First-principles data

| Compound | Symmetry | Theory | ρλ along the worst axis [×10⁻¹⁶ Ω m²] |
|---|---|---|---|
| Y3RuGa | Fmmm | r²SCAN | 26.6 |
| HfMnPt2 | P4/mmm | r²SCAN | 33.3 |
| HfZr2Ni2Pt2As4 | Pm | r²SCAN | 154 |
| TiPd3Cu | Cmcm | r²SCAN | 24.6 |